According to DFT (PBEsol), NbNi$_{2}$Fe in P4/mmm, #123 has a unit-cell volume of 49.80 Å³ and a number of formula units Z of 1. At the r2SCAN+rVV10 level, Mg$_{5}$Al$_{7}$O$_{16}$ in P2/m, #10 shows a cell volume V of 267.7 Å³ and a number of atoms in the cell of 28.